Computed values

BaSr2SiO5 [I4/mcm] | HSE06 | volume of the unit cell: 535.7 Å³ | number of formula units Z: 4
U₂PtC₂ [I4/mmm] | HSE06 (remark: doubtful) | volume of the unit cell: 162.7 Å³ | number of formula units Z: 2
MnGeS₃ [R3] | PBE (remark: not the ground state) | volume of the unit cell (hexagonal axes): 532.9 Å³ | number of atoms in the cell: 30
ZnTe [P63/mmc] | LDA | volume of the unit cell (4 atoms): 90.13 Å³
Ga₂CS [R3m] | AM05 | volume of the unit cell (hexagonal axes): 193.8 Å³ | number of atoms in the cell: 12
CsReCl6 [R-3] | PET-OMat-S (machine-learned potential) | volume of the unit cell (hexagonal axes): 764.4 Å³ | number of atoms in the cell: 24
Rb₂CN₂ (rubidium cyanamide) [C2/m] | PBEsol | volume of the unit cell (Z = 2): 201.2 Å³
rock salt calcium monoselenide [Fm3̄m] | r2SCAN | volume of the unit cell: 209.8 Å³ | number of atoms in the cell: 8
Pd₃Sn₂Ge [Pnma] | r2SCAN | volume of the unit cell (24 atoms): 442.8 Å³
Ga₅BN₆ [P3m1] | PBEsol | volume of the unit cell: 125.8 Å³ | number of formula units Z: 1
InBiSi2O7 [C2] | MACE-MPA-0 (machine-learned potential) | volume of the unit cell (22 atoms): 289.7 Å³ | volume per atom: 13.17 Å³
Zr₂CN [P4mm] | vdW-DF2 | volume of the unit cell: 159.6 Å³ | number of atoms in the cell: 12 | volume per atom: 13.30 Å³